| Compound | Space group | System | Theory | Distance from boron to the furthest atom in its first coordination sphere [Å] | εzz (z normal to the (100) plane) [%] |
|---|---|---|---|---|---|
| Nb5B6 | Cmmm | -1.6% biaxial strain in the (100) plane | r2SCAN meta-GGA | 1.900 | 0.874 |